Computed values

compound	space group	method	result
O9ScV3	P-1, triclinic	r2SCAN+U	G 42 GPa; E-modulus 104 GPa
C2H8Cl2N4NiS2	Cc, monoclinic	DFT-HSE06	calculated minimum direct energy gap 3.24 eV